r2SCAN meta-GGA run on C14 Laves phase LuRe2 finished: unit-cell volume (Z = 4) = 214.9 Å³, volume per atom = 17.91 Å³
r2SCAN meta-GGA run on ScAl3O6 [R3] finished: unit-cell volume (hexagonal axes, Z = 3) = 276.3 Å³
r2SCAN meta-GGA run on Li13P4N10Br3 [Fm-3m, #225] finished: unit-cell volume (Z = 8) = 2738 Å³
r2SCAN meta-GGA run on Ru-Pt compound RuPt3 [I4/mmm, #139] finished: unit-cell volume (8 atoms) = 118.4 Å³
MS2 run on zinc-blende gallium antimonide finished: unit-cell volume (8 atoms) = 228.2 Å³, volume per atom = 28.52 Å³
MACE-MPA-0 (machine-learned potential) run on sodium cadmium tin telluride Na2CdSnTe4 [I-4, #82] finished: unit-cell volume = 629.7 Å³, number of atoms in the cell = 16, volume per atom = 39.36 Å³
r2SCAN meta-GGA run on sodium thorium antimonide Na2ThSb2 [P-3m1, #164] finished: unit-cell volume = 158.7 Å³, number of atoms in the cell = 5
CHGNet 0.3.0 (machine-learned potential) run on α-yttrium fluorosulfide finished: unit-cell volume = 98.96 Å³, number of atoms in the cell = 6